Computed values

We ran DFT (r2SCAN) on GaAlAsSb in Pmm2 (biaxially strained by -1% in the (001) plane) and found that its E(ε) − E(0) is 1.656 meV per atom and its ⟨σ∥⟩ (tension positive) is -1.061 GPa. When Na₃WF₈ in C2/c is calculated with r²SCAN+U, the Curie-Weiss temperature θCW is -0.56 K. We ran DFT (r2SCAN) on LaNi₃Ge₂ in P6₃/mmc (remark: metallic, and in good metals electrons carry most of the heat) and found that its B/G is 3.20, its longitudinal speed of sound is 4.76 km/s, its vt is 2.24 km/s, its Debye velocity is 2.52 km/s, its characteristic Debye temperature Θ is 296 K and its lower limit of lattice thermal conductivity is 0.80 W/m-K. We ran DFT (r2SCAN) on silver zinc phosphate in P2₁/c and found that its rigidity modulus is 17.6 GPa, its tensile modulus is 48.7 GPa, its ν is 0.38, its calculated density is 4.53 g cm⁻³, its bulk modulus of elasticity is 67.5 GPa and its universal anisotropy factor AU is 0.52. We ran r²SCAN+rVV10 shifted to the HSE06 gap on K₃Mg₂CdCl₉ in P3̄m1 and found that its direct-transition absorption onset at α = 1 × 10⁴ cm⁻¹ is 5.36 eV, its computed absorption onset energy minus bandgap is 0.49 eV, its direct-transition absorption onset at α = 10 × 10⁴ cm⁻¹ is 6.49 eV, its direct optical absorption coefficient α at λ = 589 nm is 0.00 per μm and its ideal solar conversion efficiency of a 0.5 micron thick PV cell without phonon-assisted absorption is 0.0 %. We ran DFT (r2SCAN) on Sc₄GaC₂As in P6̄m2 and found that its energy width ΔE of the hyperbolic window is 0.59 eV and its mean imaginary part of the interband dielectric function from 800 to 2500 nm is 14. We ran DFT (r2SCAN) on Pr2MoB2O9 in P-1 and found that its conduction-band density-of-states effective mass is 15 m_0, its conduction band effective density of states Nc at 300 K is 1.5e+21 per cm³, its energy separation between the two lowest conduction bands is 0.03 eV, its mh is 7.1 m_0, its hole density-of-states effective mass is 8.0 m_0 and its hole effective density of states (Nv) at 300 K is 5.7e+20 per cm³. We ran DFT (r2SCAN) on Y2CoPt in Pmc21 and found that its computed energy gap is 0.00 eV. When a Sb substitutional on Se in spinel magnesium indium selenide (with 3.12% antimony) is calculated with HSEsol (remark: doubtful: this method may have relaxed the cell to another structure than the given one), the computed largest spacing between adjacent energy levels near the Fermi level is 0.562 eV. We ran DFT (r2SCAN) on BaSr₄Mg in P4/mmm and found that its μ0M is 0.001 T. When BaSrSb₂As₂ in Pm is calculated with DFT (PBEsol), the lattice parameter along the a axis is 4.488 Å, the cell parameter along the b axis is 4.262 Å, the c is 9.467 Å, the calculated density is 5.804 g cm⁻³, the ⟨dNN⟩ is 2.912 Å and the β (conventional cell) is 102.4 degrees. When gamma-lithium thiophosphate (temperature: 600 K) is calculated with DFT (r2SCAN), the phonon frequency below which 50% of the heat is carried is 47 cm^-1 and the phonon frequency below which 90% of the heat is carried is 129 cm^-1. We ran DFT (r2SCAN) on Ni₅Cu₄ in I4/mmm and found that its Curie temp. is 217 K, its MFA critical temperature Tc is 327 K, its Curie-Weiss temperature θCW is 327 K and its spin-wave bandwidth is 585 meV. When Ca₂Ir₃Si₅ in C2/c is calculated with DFT (r2SCAN), the volume per atom is 16.5 Å³/atom. When Ni on Al's site in amorphous AlN (mean over sites, Fermi level at the valence band's top, against fcc Ni and fcc Al) is calculated with DFT (r2SCAN) (remark: the same calculation in HSE06 failed its lab check in oxides; a learned potential made the glass), the formation energy of the defect with charge +1 is 4.33 eV, the formation energy of the defect with charge 0 is 4.39 eV, the formation energy of the defect with charge -1 is 5.19 eV and the formation energy of the defect with charge -2 is 7.65 eV. When yttrium indium oxide in P6₃cm is calculated with DFT (r2SCAN), the static dielectric constant is 12.6. When YInO3 (P63cm) is measured, the static permittivity is 10 (hexagonal, 298 K, impedance analysis). When MnAl2Si in P42/mnm (gap: own, wavelength: 365, period: 100, width: 30, height: 75) is calculated with r²SCAN, with independent particles, the n (film, λ = 365 nm) is 3.95 and the thin-film extinction coefficient (k) at λ = 365 nm is 2.27. We ran DFT (r2SCAN) on ScCo₆As₄ in P6̄m2 and found that its resistivity–mean free path product along the worst axis is 104 ×10⁻¹⁶ Ω m². When Li₂IrGa in F4̄3m is calculated with r²SCAN with spin–orbit coupling (remark: The undoped crystal's own electrons and holes change the coefficient by 10 μV/K or more up to 10²¹ per cm³ at 300 K, up to 10²¹ at 600 K and up to 10²¹ at 900 K, and the second set's often at heavier doping and lower temperature too. Those values, of which some even have their sign reversed, hang on the overlap, and on giving electrons and holes the same relaxation time. HSE06 gives these bands no gap), the Seebeck coefficient α at 300 K without doping is -5 uV/K, the Seebeck coefficient α at 600 K without doping is -9 uV/K and the Seebeck coefficient α at 900 K without doping is -13 uV/K. We ran r²SCAN+D3(BJ) on Ti₄S₂Se₅Te in P3m1 (fixed Hf₄S₂Se₅Te cell) and found that its softest optical mode frequency at q = 0 (negative if unstable) is 12.19 cm^-1. When RbKV₂Cl₈ in R3̄ is calculated with r²SCAN+U+rVV10, the mean atoms-in-molecules (AIM) charge on Rb is 0.89 e, the mean atoms-in-molecules (AIM) charge on K is 0.88 e, the mean atoms-in-molecules (AIM) charge on V is 1.73 e and the mean atoms-in-molecules (AIM) charge on Cl is -0.66 e. When Hf₂Zr₂C in P4/mmm is calculated with DFT (r2SCAN), the calculated density is 9.481 g cm⁻³, the ⟨dNN⟩ is 2.471 Å, the lattice parameter along the a axis is 4.534 Å, the c is 4.698 Å and the average distance from the C site to its 6 nearest neighbors is 2.294 Å. When K₂CuCoF₆ in P4/mmm is calculated with r²SCAN+U, the electronic density of states at the Fermi level N(EF) is 0.10 per eV per atom. We ran r²SCAN+rVV10 with HSE06 band edges on a missing Sr atom in Sr₃TeS₂ in Immm (Wyckoff position 4i (0, 0, 0.32), at the chemical potential limit that most favours the defect) (remark: further charges may be stable) and found that its defect formation enthalpy with the Fermi energy at midgap is 1.04 eV.